Calculated properties

Formula; Space group; Functional; Result
Nb-V-Au compound Nb₂VAu₂; I4/mmm; DFT (LDA); unit cell volume (Z = 2) 160.9 Å³
lanthanum scandium selenide (LaScSe₂); R3m; HISS; unit cell volume (hexagonal axes, 12 atoms) 289.8 Å³
Rb2PtAs2; Cmcm; r²SCAN+rVV10; unit cell volume (Z = 4) 597.8 Å³
SnGe₂SiO₈; Pmmm; rigid-ion Morse (force field); "unit cell volume 234.3 Å³; number of formula units Z 2"
scandium aluminate; C2/m; DFT-PBE; "unit cell volume 213.2 Å³; number of atoms in the cell 20"
radium cerium indium sulfide (Ra₃CeInS₆); R-3c; r²SCAN+rVV10; "unit cell volume (hexagonal axes, 66 atoms) 1890 Å³; volume per atom 28.64 Å³"
SrZnO2; P3121; DFT-HSE06; "unit cell volume 183.0 Å³; number of formula units Z 3; volume per atom 15.25 Å³"
Na₂PdN₄O₈; Pna2₁; DFT-r2SCAN; unit cell volume (Z = 4) 784.8 Å³
Cs₆Te₂S; I4/mmm; r²SCAN+rVV10; "unit cell volume 952.6 Å³; number of atoms in the cell 18"
zirconium monosilicide; Cmcm; DFT (LDA); "unit cell volume 157.3 Å³; number of atoms in the cell 8"
Nb-Mo-W compound Nb₂Mo₅W; Immm; DFT-r2SCAN; "unit cell volume 258.9 Å³; number of atoms in the cell 16"
In₂BAlSbAs₃; Cm; DFT-PBEsol; unit cell volume (Z = 2) 388.6 Å³